Nb(110) bonded to Ta-terminated Ta₂B(001); r2SCAN+rVV10; interface separation energy 4.62 J m⁻²; work of adhesion (capped at twice the metal surface energy) 4.62 J m⁻²; contact angle 30 deg; equilibrium interfacial distance d_0 2.47 Å
CoSc₇Br₁₂ (space group R-3); HSE06 with spin–orbit coupling (remark: The electrons are so heavy that they may hop rather than move in bands, which the calculation assumes); intrinsic Seebeck coefficient along the a axis at 300 K 631 uV/K; intrinsic Seebeck coefficient along the a axis at 600 K 392 uV/K; intrinsic Seebeck coefficient along the a axis at 900 K 304 uV/K; intrinsic Seebeck coefficient along the c axis at 300 K 300 uV/K; intrinsic Seebeck coefficient along the c axis at 600 K 180 uV/K; intrinsic Seebeck coefficient along the c axis at 900 K 123 uV/K
SiGe(110) [F-43m]/GaAs(110) [F-43m]; r2SCAN+rVV10 with HSE06 band edges (remark: not checked against measurements); VBO (SiGe − GaAs) 0.22 eV; CBO (SiGe − GaAs) -0.08 eV
WCr₂₂C₆ (space group Fm-3m); r²SCAN; largest local moment 2.30 Bohr magnetons; μ_0M_s 0.00 T; abs(P(E_F)) 0.00 %
B₂NAs (space group I-42d), lattice parameters set to B₂NP values; HSE; calculated electronic band gap 3.1 eV
1L-WSe₂/1L-PtSe₂; r2SCAN+rVV10 with HSE06 band edges (remark: this method failed a lab check: barrier for holes); VBO (PtSe₂ − WSe₂) -0.544 eV
Mg₁₄GaSb (space group P-6m2); r²SCAN; number of electrons per f.u. not assigned to any atom 7.83
Ca₂Fe₂O₇ (space group Imma); r2SCAN+U; RMS atomic displacement (O, a axis, 298 K) 0.078 Å; root mean square displacement (RMSD) of O along the crystallographic b axis at 298 K 0.085 Å; root mean square atomic displacement (O, ∥ c, 298 K) 0.081 Å
GdGaGe2O7 (space group P21/c), at 600 K; r²SCAN; lattice thermal conductivity κ_L 2.5 W m-1 K-1; κ_lat without phonon-isotope scattering 2.5 W m-1 K-1; lattice thermal conductivity κ_L for 100 nm grains 2.1 W m-1 K-1; lattice thermal diffusivity α_L 0.80 mm²/s; heat capacity at constant volume (C_v) 3.10 MJ/(m³ K); heat-capacity-weighted relative anharmonic linewidth (% of phonon frequency) 3.8
Fe₂Se₃ (iron(III) selenide) (space group C2/m); HSE; calculated electronic band gap 0.3 eV
Ba₂Pt₆SnSi (space group C2/m); r²SCAN; average QTAIM charge of Ba 1.39 e; average QTAIM charge of Pt -0.79 e; average QTAIM charge of Sn 0.66 e; average QTAIM charge of Si 1.32 e
InAl₂Sb₃ (space group Cc); r2SCAN+rVV10 and r2SCAN (remark: signs depend on the cell's orientation); piezoelectric coefficient e11 0.06 C/m²; piezoelectric coefficient e12 -0.07 C/m²; piezoelectric coefficient e13 0.01 C/m²; piezoelectric coefficient e15 0.05 C/m²; piezoelectric coefficient e24 0.04 C/m²; piezoelectric coefficient e26 -0.06 C/m²
GaN (space group P42/mnm); HSE; calculated electronic band gap 3.2 eV [measured: GaN (hexagonal, P63mc): band gap 3.4 eV]
La5TaN6 (space group C2/m); r²SCAN; number of 5d electrons per lanthanum atom in filled states 1.5; occupied La 5d band centre relative to E_F -2.94 eV; number of 4f electrons per lanthanum atom in filled states 0.2; occupied La 4f band centre relative to E_F -2.47 eV; number of 5d electrons per tantalum atom in filled states 2.7; occupied Ta 5d band centre relative to E_F -3.96 eV
MgAu5Al2 (space group Cmmm); r²SCAN; DOS within ~0.4 eV of E_F 0.226 states/eV per atom
Bi2O2S (space group I4/mmm), electrons; HSE06 with spin–orbit coupling; Seebeck coefficient S at T = 300 K and doping concentration 1e+18 cm⁻³ -308 uV/K; Seebeck coefficient S at T = 300 K and doping concentration 1e+19 cm⁻³ -132 uV/K; Seebeck coefficient S at T = 300 K and doping concentration 1e+20 cm⁻³ -38 uV/K
KBiPo₂ (space group R-3m); r2SCAN+rVV10; average QTAIM charge of K 0.77 e; average QTAIM charge of Bi 0.71 e; average QTAIM charge of Po -0.74 e
Ba₂SrNSb (space group P4/mmm); GGA-PBEsol; lowest q = 0 optical phonon frequency ν_opt (minus sign if imaginary) -70.55 1/cm
Ba₄Sn₂SeS₇ (space group P1); PBEsol+D3(BJ) (remark: doubtful: the cells may differ in a second way, such as a distortion that only some of them made, so their differences needn't come from the stated change); calculated electronic band gap 2.2 eV
Ag₃ReCl₈ (space group C222); r2SCAN+rVV10; formation energy per atom -0.8 eV/atom
MgBeSn₂P₄ (space group I-4), substitutional Al impurity at the Sn site (AlSn), 2b lattice site, (x, y, z) = (0, 0, 0.5), growth limit where this defect forms most easily; r2SCAN with HSE06 band edges (remark: further charges may be stable); ΔE_f(q = 0) with the Fermi energy at the VBM 1.29 eV; ΔE_f(q = -1) with the Fermi energy at the VBM 1.39 eV
Ga₃AlPAs₃ (space group Pmm2); HSE; calculated electronic band gap 1.8 eV
C₁₆H₁₅NOS (space group P1); r2SCAN+rVV10; density of states effective mass for electrons 5.1 m₀; CB effective density of states at 300 K 2.9e+20 cm^-3; energy separation to the next conduction band 1.19 eV; effective mass of holes 11 m₀; m*_DOS,h 7.6 m₀; VB effective density of states at 300 K 5.2e+20 cm^-3
Ag₂Te₃ (space group R-3m), (11-26) surface plane; r2SCAN+rVV10; specific surface energy 0.5 J m⁻²